DFT results

Task: estimate the r2SCAN+rVV10 result for CsCdRhBr6 (P312).
Answer: number of 5p electrons per cesium atom in filled states 6.0, band center ε_5p − E_VBM of occupied Cs states -7.29 eV, number of 4d electrons per cadmium atom in filled states 10, band center ε_4d − E_VBM of occupied Cd states -7.35 eV, number of 4d electrons per rhodium atom in filled states 7.8 and band center ε_4d − E_VBM of occupied Rh states -1.84 eV

Task: estimate the r2SCAN+rVV10 result for a LaSe(100)/YF3(010) stack.
Answer: shortest distance across the interface 2.58 angstrom and interface dipole -0.0711 eV

Task: estimate the r2SCAN+rVV10 result for C26H24CuN6O6 (P-1).
Answer: dNN(N–H) 1.03 angstrom, dNN(H–C) 1.08 angstrom, dNN(C–O) 1.23 angstrom, dNN(N–C) 1.33 angstrom, nearest-neighbour C–C distance 1.37 angstrom and dNN(N–Cu) 1.96 angstrom

Task: estimate the DFT (r2SCAN) result for a neutral V_{Sc} center in LaScGa6 (P4/mmm) (32-atom supercell).
Answer: avg. 1NN radial relaxation around the defect (+ outward, − inward) -0.106 angstrom and max. displacement of host atoms 0.151 angstrom

Q: What does DFT (r2SCAN) give for Y3Au2In9 (Immm)?
A: The spectral extent of optical hyperbolicity is 0.00 eV and the avg. Im ε_inter for λ from 800 to 2500 nm is 47.

Task: estimate the r2SCAN+U result for Rb2NaPuOF5 (I4mm).
Answer: principal component of the electric field gradient at the rubidium site -2.98 ×10²¹ V/m², Rb quadrupolar asymmetry parameter ηQ 0.06, magnitude of e²qQ/h at the Rb site 9.61 MHz, highest nuclear quadrupole resonance frequency of rubidium 4.81 MHz, principal component of the electric field gradient at the sodium site -0.081 ×10²¹ V/m² and Na quadrupolar asymmetry parameter ηQ 0.25

Q: What does DFT (r2SCAN) give for V5Rh6Ga (Immm)?
A: The d(log moment)/d(log volume) is 3.98 and the inverse volume compressibility is 226 GPa.

Q: What does DFT (r2SCAN) give for UTe7O24 (R-3)?
A: The heat of formation is -1.20 eV atom⁻¹.

Task: estimate the r2SCAN+rVV10 result for a KDyS2(10-14)/BaSnO3(110) stack, lattice match 2.
Answer: work of separation 0.891 J/m², shortest distance across the interface 2.23 angstrom and interface dipole 0.107 eV

Q: What does DFT (r2SCAN) give for PdCu5Ga2 (Pbam)?
A: The principal component of the electric field gradient at the palladium site is -5.67 ×10²¹ V/m², the Pd quadrupolar asymmetry parameter ηQ is 0.26, the magnitude of e²qQ/h at the Pd site is 90.6 MHz, the highest nuclear quadrupole resonance frequency of palladium is 26.8 MHz, the principal component of the electric field gradient at the gallium site is 2.08 ×10²¹ V/m² and the Ga quadrupolar asymmetry parameter ηQ is 0.39.

Q: What does r2SCAN + spin-orbit coupling give for Cs3K2AuSb2 (R-3m)?
A: The valence-band spin splitting Δv is 0.00 meV, the linear spin-splitting coefficient for holes is 0.00 eV Å, the spin-orbit-induced spin splitting in the conduction band is 0.00 meV and the coefficient α of the linear-in-k spin splitting in the conduction band is 0.00 eV Å.

Q: What does DFT (r2SCAN) give for LiThPdIn (F-43m)?
A: The E_hull is 52 meV per atom, the cohesive energy of the solid is 4.11 eV atom⁻¹, the density ρ is 9.23 g/cm3 and the formation enthalpy with spin-orbit coupling is -0.618 eV atom⁻¹.

Task: estimate the r2SCAN+D3(BJ) result for C22H19NOSe (P1) (at 3 GPa).
Answer: longest O bond length in the first coordination shell 1.224 angstrom and ΔV/V0 -13.93 %

Task: estimate the DFT (r2SCAN) result for SrPt3Si2 (P63/mmc).
Answer: lightness in the CIE L*a*b* color space 81, a* -9, CIE 1976 b* coordinate 16 and chroma C* 18

Task: estimate the DFT (r2SCAN) result for YIrC (P42/mmc).
Answer: interband imaginary permittivity ε″ at 3 eV 8.7 and interband imaginary permittivity ε″ at 5 eV 6.0

Task: estimate the PBEsol on HSE06 bands + spin-orbit coupling result for ordered Sc0.5In0.25Ga0.25N (C2/m).
Answer: electron mobility (directional average, 300 K) 112.2 cm²/(V s) and direction-averaged hole drift mobility at 300 K 74.62 cm²/(V s)

Q: What does DFT (r2SCAN) give for BaMgMo3O8 (P63mc)?
A: The density ρ is 4.97 g/cm3, the decomposition energy ΔEd (compound minus competing phases) is 109 meV per atom and the cohesive energy of the solid is 5.72 eV atom⁻¹.

Task: estimate the DFT (r2SCAN) result for Ti3N2S (P63/mmc).
Answer: shear modulus 158 GPa, E 383 GPa, Poisson's ratio σ 0.22, density ρ 5.08 g/cm3, inverse volume compressibility 225 GPa and universal anisotropy index A^U 0.10

Task: estimate the r2SCAN+rVV10 result for CsRb2MgCl5 (Immm).
Answer: b-axis hole effective mass 1.1 m_e

Task: estimate the DFT (LDA) result for HgSbO2F (P21/m) (on the lattice of CdSbO2F).
Answer: calculated smallest valence-to-conduction band gap at the same k-point 1.050 eV

Task: estimate the DFT (r2SCAN) result for Ba2MnNbS6 (R-3m).
Answer: density ρ 4.41 g/cm3

Q: What does DFT (r2SCAN) give for La2MgPt3Zn4 (P-4m2)?
A: The principal component of the electric field gradient at the lanthanum site is 4.69 ×10²¹ V/m², the La quadrupolar asymmetry parameter ηQ is 0.05, the magnitude of e²qQ/h at the La site is 23.4 MHz, the highest nuclear quadrupole resonance frequency of lanthanum is 5.01 MHz, the principal component of the electric field gradient at the magnesium site is 0.10 ×10²¹ V/m² and the Mg quadrupolar asymmetry parameter ηQ is 0.00.

Task: estimate the HSE06 + spin-orbit coupling result for holes in K3NO4 (Pnma) (remark: The holes are so heavy that they may hop rather than move in bands, which the calculation assumes).
Answer: Seebeck coefficient at 900 K and a carrier concentration of 1e+18 cm⁻³ 894 μV/K, Seebeck coefficient at 900 K and a carrier concentration of 1e+19 cm⁻³ 696 μV/K, Seebeck coefficient at 900 K and a carrier concentration of 1e+20 cm⁻³ 498 μV/K and Seebeck coefficient at 900 K and a carrier concentration of 1e+21 cm⁻³ 298 μV/K

Task: estimate the r2SCAN+rVV10 result for BiAuSnTe3 (P21/m).
Answer: electron mass in a direction 3° away from the perpendicular to the b–c plane 0.21 m_e, electron effective mass along the b axis 0.23 m_e and effective electron mass at 3° to the c direction 0.30 m_e